Simulation summary

Q: What does rVV10 give for PbGeSe2 (space group P21/m)?
A: The volume of the conventional unit cell is 223.1 Å³ and the number of formula units Z is 2.

Q: What does OFR2 give for Mg5SSe4 (space group Immm, no. 71)?
A: The volume of the unit cell is 387.2 Å³ and the number of formula units Z is 2.

Q: What does r²SCAN give for SrHgZn2F8 (space group I-4, no. 82)?
A: The unit cell volume (24 atoms) is 328.6 Å³.

Task: estimate the PET-OMAD-S (machine-learned potential) result for Si (space group C2/m, no. 12).
Answer: cell volume V (16 atoms) 333.2 Å³ and volume per atom 20.82 Å³